Calculations on FrAgHgS2 (I-4m2) with PET-MAD-S 1.6+D3(BJ) (machine-learned potential) yield a formation energy from the elements of -0.62 eV/atom. With DFT (LDA), we obtain for Ti2GaO (P63/mmc) (remark: doubtful: it includes the strain energy of another functional's geometry) a formation energy from the elements of -1.74 eV/atom. With r²SCAN+rVV10, we obtain for Cs2LiHgBr5 (#36) an EFG Vzz (Li) of -0.056 ×10²¹ V/m², a Li quadrupolar coupling constant CQ (absolute value) of 0.054 MHz and a frequency of the uppermost Li NQR line of 0.029 MHz. With r²SCAN+U, we obtain for Li4CuTeO6 (#5) a mean Li Bader volume of 3.0 Å³, a mean Cu Bader volume of 9.0 Å³, a mean Te Bader volume of 8.3 Å³ and a mean O Bader volume of 13.7 Å³. With DFT-r2SCAN, we obtain for Mg3PtIn (#12) a ρλ along the worst axis of 25.6 ×10⁻¹⁶ Ω m². With r²SCAN+rVV10, we obtain for P63/mmc Mg(0001) on Fd-3m Ge(110), fit 4 (remark: this method failed a lab check: work of separation) a work of separation of 1.58 J m-2. Calculations on Sr2PbO4-type Cd2SnO4 (+1.2% biaxial strain parallel to (100)) with DFT-r2SCAN yield a lowest optical phonon frequency at Γ (imaginary shown as negative) of 76.39 1/cm. Calculations on holes in GaVO4 (#63) with r²SCAN + SOC yield a Seebeck coefficient α for a doping density of 1e+18/cm³ at 300 K of 583 μV K⁻¹, a Seebeck coefficient α for a doping density of 1e+19/cm³ at 300 K of 386 μV K⁻¹, a Seebeck coefficient α for a doping density of 1e+20/cm³ at 300 K of 198 μV K⁻¹ and a Seebeck coefficient α for a doping density of 1e+21/cm³ at 300 K of 75 μV K⁻¹. Calculations on La4P3S (Cmmm) with r²SCAN+rVV10 yield a volume-normalised absorption cross-section of a small spherical particle in water over 400–700 nm of 9.9 μm²/μm³ and a volume-normalised absorption cross-section of a small spherical particle in water over 700–1350 nm of 10 μm²/μm³. Calculations on Zn2InTaN4 (#31) (calculated at 600 K) with DFT-r2SCAN yield a frequency at 50% cumulative lattice thermal conductivity for 100 nm grains of 84 1/cm and a frequency at 90% cumulative lattice thermal conductivity for 100 nm grains of 164 1/cm. With DFT-HSE06, we obtain for Cs2YMn3Cl12 (#166) a calculated band gap Eg of 0.00 eV. With SevenNet-l3i5 (machine-learned potential), we obtain for CaCuO2 (Cmmm) a cell volume per atom of 12.1 Å3/atom. With DFT-HSE06, we obtain for K3VS4 (#62) a calculated minimum direct energy gap of 2.60 eV and a calculated electronic band gap Eg with SOC included of 2.60 eV. With DFT-r2SCAN, we obtain for TiPd7 (#139) (-1.2% biaxial strain parallel to (100)) a cell volume per atom of 14.8 Å3/atom. With r²SCAN+rVV10 with HSE06 band edges, we obtain for the titanium(0001)/barium orthotitanate (10-1) interface (remark: this method failed a lab check: a barrier's change between two metals on one substrate) an electron Schottky barrier of 1.38 eV and a hole Schottky barrier of 4.39 eV. With r²SCAN+rVV10 with HSE06 band edges, we obtain for the titanium hydride (112)/SiGe(110) interface (remark: this method failed a lab check: a barrier's change between two metals on one substrate) an electron Schottky barrier of 0.95 eV and a hole Schottky barrier of 0.06 eV. With DFT-r2SCAN, we obtain for Ba at the Cs position in Cs2Sb2Al2O7 (#164) (sublattice concentration 1/6) (remark: doubtful: the moment doesn't fit the electron count, so bands are partly filled on this k-mesh) a net spin magnetization integrated over the cell of 0.556 μB and a maximum spin magnetic moment on a single atom of 0.009 μB. Calculations on molybdenum disulfide monolayer on a Td-WTe2 electrode with r²SCAN+rVV10 yield an unrelaxed W_sep of 0.273 J m-2, a height of the monolayer above the substrate surface of 3.421 Å, a contact work function of 4.549 eV and a vacuum level change (sheet-covered minus bare surface) of 0.149 eV. With DFT-r2SCAN, we obtain for the S–Li complex (S(O)–Li(i)) in beta-Ga2O3 (remark: S_O–Li_i(+5) may not be converged; S_O(+4) may not be converged; the host may rearrange around S_O(+4)) a binding energy for (S(O)-Li(i))^{•••••} formed from S(O)^{••••} + Li(i)^{•} (energy released on pairing) of -1.08 eV. Calculations on C14H14Br2N2OZn (P-1) with HSE06+D3 yield a calculated lowest direct bandgap of 2.910 eV. Calculations on BiInSeS2 (#11) with DFT-r2SCAN yield a calculated band gap Eg of 1.47 eV. Calculations on Ta at the Ti position in rutile (TiO2) with r²SCAN with HSE06 band edges (remark: further charges may be stable) yield a transition level ε(+/0) measured from the VBM of 3.22 eV and a transition level ε(+/0) measured down from the CBM of 0.16 eV. With DFT-r2SCAN, we obtain for Ca2AlGe (#38) a density of states at the Fermi level of 0.28 per eV per atom. Calculations on Al5Ge3 (#51) with DFT-r2SCAN yield a magnetization M of 0.00 μ_B/atom.